First-principles data

Compound, Symmetry, Method, Conventional cell volume [Å³], Number of formula units Z, Volume per atom [Å³]
Zn₂PtSr, Cmcm, r2SCAN, 345.1, 4, 21.57